Calculated properties

RhCeSb (Pnma) was studied in hybrid DFT (HSE06), where its calculated energy gap equals 0.00 eV.
In2AuLi8 (R-3m) was studied in DFT (r2SCAN), where its real part of the dielectric function at 633 nm equals -15 and its imaginary part of the dielectric function at 633 nm equals 6.9.
PuTlLiCl5 (C2/c) was studied in r²SCAN+U, where its size of the spin moment per plutonium atom with spin-orbit interaction included equals 4.56 μ_B and its net spin moment with SOC equals 4.86 μB per formula unit.
Within DFT (r2SCAN), Sc2Cr4Al3C3 (C2/c) is found to have a maximum ρλ over the transport axes of 60.8 ×10⁻¹⁶ Ω m².
Within hybrid DFT (HSE06), the Bi vacancy in Bi2GeO5 (Cmc2_1) (remark: further charges may be stable) is found to have an E(3+/2+) - E_VBM of 0.50 eV, an E_CBM - E(3+/2+) of 3.29 eV, an E(2+/+) - E_VBM of 0.77 eV, an E_CBM - E(2+/+) of 3.02 eV, an E(+/3-) - E_VBM of 1.33 eV and an E_CBM - E(+/3-) of 2.46 eV.
BiSc2IrO8 (Cmmm) was studied in DFT (r2SCAN), where its elastic constant C44 equals 76.2 GPa, its elastic constant C55 equals 101 GPa and its elastic constant C66 equals 29.0 GPa.
a film of tetragonal Cs2HgO2(101) on monoclinic Ga2Se3(010) was studied in r²SCAN+rVV10, where its work of separation equals 0.49 J/m2, its shortest interatomic distance across the interface equals 1.82 angstrom and its dipole potential step across the interface equals -2.05 eV.
In2PdRh (P4/mmm) (P4/mmm (form 2) before relaxation) was studied in DFT (r2SCAN), where its crystallographic density Dx equals 10.75 g/cm^3, its ⟨dNN⟩ equals 2.794 angstrom, its unit cell dimension a equals 3.163 angstrom, its lattice parameter c equals 6.779 angstrom and its closest interatomic contact involving rhodium equals 2.782 angstrom.
Within r²SCAN+rVV10, ScCsGeS3 (P2_1/m) is found to have a number of electrons in occupied 3p states per S atom of 4.8 and an occupied S 3p band center relative to the valence band maximum of -2.80 eV.
Within r²SCAN+U, Ba2MnSbO6 (I4/mmm) is found to have a mean net atomic charge of Ba from Bader analysis of 1.59 e, a mean net atomic charge of Mn from Bader analysis of 1.85 e, a mean net atomic charge of Sb from Bader analysis of 3.01 e and a mean net atomic charge of O from Bader analysis of -1.34 e.
Within r²SCAN+rVV10, (NO2)BiF6 (Cmmm) is found to have an energy above the convex hull of 0.0 meV per atom, a cohesive energy of 3.32 eV atom⁻¹, a crystallographic density Dx of 4.52 g/cm^3 and a ΔEf with SOC of -1.435 eV atom⁻¹.
Within DFT (r2SCAN), V2ErRb3O8 (P-3m1) (ε_biax = +2.4% in the (11-20) plane) (remark: not the ground state) is found to have a largest single-site spin moment (m_max) of 2.927 μ_B.
Within DFT (r2SCAN), TmMg2 (P63/mmc) is found to have a spectral width of the indefinite-permittivity range of 0.00 eV and a ⟨ε2^inter⟩ (800–2500 nm) of 43.
Dilute-limit Al incorporation in theta-tantalum mononitride (P-6m2) was studied in DFT (r2SCAN) (remark: it replaces Ta), where its solution enthalpy at the solid solubility limit equals 3.43 eV and its volume change equals -2.1 Å³ per solute atom.
Within r²SCAN+rVV10, ScY3Ba3Te8 (R-3m) is found to have an Im ε_inter at ħω = 0.5 eV of 5.6, an Im ε_inter at ħω = 0.75 eV of 2.4, an Im ε_inter at ħω = 1 eV of 0.68, an Im ε_inter at ħω = 1.25 eV of 0.62, an Im ε_inter at ħω = 1.5 eV of 0.70 and an Im ε_inter at ħω = 2 eV of 0.82.
AlRuVTi (F-43m) was studied in DFT (r2SCAN), where its real part of the dielectric function at 633 nm equals 15 and its imaginary part of the dielectric function at 633 nm equals 20.